Simulation summary

We ran DFT (r2SCAN) on Sc3Se [Cmcm] and found that its formation energy is -0.89 eV atom⁻¹.
When strontium gallium telluride (SrGa2Te4) [Cccm] (at 300 kelvin) is calculated with r²SCAN+rVV10, the lattice thermal conductivity κL of an individual 100 nm crystallite along the a axis is 1.9 W m-1 K-1, the lattice thermal conductivity along the b axis within a single 100 nm grain is 1.1 W m-1 K-1 and the κL along c in a single 100 nm grain is 1.0 W m-1 K-1.
We ran isotropic Eliashberg theory in r²SCAN on lithium silicide (Li5Si3) [R-3m] (spin-orbit: if heavy) and found that its Tc (iso. Eliashberg, r2SCAN, incl. any SOC correction) is 1.3 K.
When strontium gallium tantalum oxide (Sr4GaTaO8) [Cmmm] (at 300 kelvin) is calculated with DFT (r2SCAN), the ω at 50% κph accumulation (100 nm grains) is 112 1/cm and the ω at 90% κph accumulation (100 nm grains) is 358 1/cm.
When the (001) face of Rb2TcBr2I4 [C2/m] (18.9 Å thick film) is calculated with DFT (LDA) (remark: doubtful: it includes the strain energy of another functional's geometry), the γ_surf is 0.11 J m⁻².
When the V-Rh-Zn-Ga compound VRh4Zn2Ga [P4/mmm] is calculated with DFT (r2SCAN), the principal EFG component Vzz at the Ga site is -0.47 ×10²¹ V/m², the η of the EFG at Ga is 0.00, the Ga quadrupolar coupling magnitude is 1.96 MHz and the position of the highest-frequency peak in the gallium NQR spectrum is 0.978 MHz.
We ran PET-OMat-S (machine-learned potential) on InAl3AsBi3 [Amm2] and found that its lowest q = 0 optical phonon frequency ν_opt (minus sign if imaginary) is 29.25 1/cm.
When barium copper oxide (Ba4Cu2O7) [P2_1/c] (at 300 kelvin) is calculated with DFT (r2SCAN), the lattice thermal conductivity κL is 3.9 W m-1 K-1, the monoisotopic lattice thermal conductivity is 3.9 W m-1 K-1, the κL at 100 nm grain size is 2.4 W m-1 K-1, the thermal diffusivity α (lattice only) is 1.7 mm²/s, the constant-volume volumetric heat capacity ρc_v is 2.21 MJ/(m³ K) and the anharmonic phonon linewidth as a percentage of phonon frequency (weighted by heat capacity) is 2.8.
When the Ca-In compound CaIn3 [P6_3/mmc] is calculated with DFT (r2SCAN), the ratio of absorption cross-section to particle volume for a small sphere suspended in water at wavelengths of 400 to 700 nm is 13 μm²/μm³ and the ratio of absorption cross-section to particle volume for a small sphere suspended in water at wavelengths of 700 to 1350 nm is 2.1 μm²/μm³.
We ran DFT (r2SCAN) on MgNiGe [Pnma] and found that its unscreened intraband plasma energy is 4.61 eV, its minimum principal-axis bare plasma energy ħω_p,min is 3.52 eV, its lowest plasmon energy ħω_pl is 16.74 eV, its quasi-static Q_LSPR (−ε1/ε2) at 633 nm is 0.41, its solar absorptance of an opaque sample is 39 % and its VLT (10 nm film) is 35 %.
When the La-Pd-Sn compound LaPdSn2 [P2_1/m] is calculated with DFT (r2SCAN), the lightness (L*) is 76, the CIE 1976 a* coordinate is 1, the b* is 2 and the colour coordinate C* (CIELAB) is 2.
When yttrium tantalum boride (YTa2B6) [P6/mmm] is calculated with DFT (r2SCAN), the ratio of absorption cross-section to particle volume for a small sphere suspended in water at wavelengths of 400 to 700 nm is 17 μm²/μm³ and the ratio of absorption cross-section to particle volume for a small sphere suspended in water at wavelengths of 700 to 1350 nm is 6.4 μm²/μm³.